{"formula": "CuCd2(PO4)2", "sg": "P-1", "case": "absolute temperature 300 K", "xc": "DFT-r2SCAN", "κL,a [W/m·K]": 4.0, "lattice contribution to the b-axis thermal conductivity [W/m·K]": 4.0, "c-axis phonon thermal conductivity kph [W/m·K]": 3.8}
{"formula": "VWAs2", "sg": "Pmc2_1", "xc": "DFT-HSE06", "D(E) averaged from about 0.2 eV below to about 0.2 eV above EF [states/eV per atom]": 0.415}
{"formula": "ScNbRu4", "sg": "F-43m", "xc": "DFT-PBEsol", "formation enthalpy [eV atom⁻¹]": -0.2}
{"formula": "Sr2LaTaO6", "sg": "P2_1/c", "xc": "DFT-r2SCAN", "electronic contribution to the dielectric constant": 4.11, "ionic dielectric constant": 28.1, "refractive index": 2.03, "birefringence Δn": 0.021, "reflectivity below the band gap": 0.115, "αe [Å³ per formula unit]": 18.3}
{"formula": "Au2NpBr6", "sg": "C2/c", "xc": "r2SCAN+rVV10", "energy above hull (E_hull) [meV atom⁻¹]": 57, "atomisation energy per atom [eV atom⁻¹]": 3.27, "ρ_calc [g/cm^3]": 6.41, "SOC-corrected formation energy [eV atom⁻¹]": -0.868}
{"formula": "Cd24Be7SnSe32", "sg": "P-43m", "xc": "DFT-PBEsol", "V/N [Å^3/atom]": 25}
{"formula": "ordered AlP0.5As0.5", "sg": "R3m", "xc": "PET-OMat-S+D3(BJ) (machine-learned potential)", "softest optical mode frequency at q = 0 (negative if unstable) [cm-1]": 80.47}
{"formula": "Ag2Al2SnS6", "sg": "C2/m", "xc": "DFT-HSE06", "computed Eg [eV]": 2.4}